orthorhombic zirconium cobalt hydride (ZrCoH$_{3}$) in Cmcm; PBE; unit cell volume (20 atoms) 158.8 Å³
Ag6Ge2O7 in P21; r2SCAN+D3(BJ); unit cell volume (60 atoms) 853.6 Å³
rhombohedral LiYS$_{2}$ in R$\bar{3}$m; PET-OMAD-S (machine-learned potential); unit cell volume (hexagonal axes, Z = 3) 235.1 Å³
B1 zinc telluride; PBE; unit cell volume (8 atoms) 190.8 Å³
orthorhombic Ba$_{3}$CaS$_{4}$ in Cmmm; r²SCAN; unit cell volume 490.4 Å³; number of formula units Z 2; volume per atom 30.65 Å³
tetragonal VRhGe in P4/nmm; r²SCAN; unit cell volume 84.96 Å³; number of formula units Z 2
hexagonal Ti$_{2}$Ga in P6$_{3}$/mmc; r²SCAN; unit cell volume (Z = 2) 95.88 Å³
monoclinic SrZnCdGeSi in C2; PBEsol; unit cell volume (10 atoms) 209.0 Å³; volume per atom 20.90 Å³
tetragonal ordered Sn$_{0.8}$Ge$_{0.1}$Si$_{0.1}$ in I$\bar{4}$; HSE03; unit cell volume (20 atoms) 645.4 Å³
tetragonal strontium peroxide (SrO$_{2}$) in I4/mmm; r²SCAN; unit cell volume 83.58 Å³; number of atoms in the cell 6
orthorhombic KBaPS$_{4}$ in Pnma; r2SCAN+rVV10; unit cell volume 765.5 Å³; number of atoms in the cell 28
trigonal Ga$_{2}$AlAs$_{2}$Bi in P3m1; r²SCAN; unit cell volume (Z = 2) 308.7 Å³; volume per atom 25.72 Å³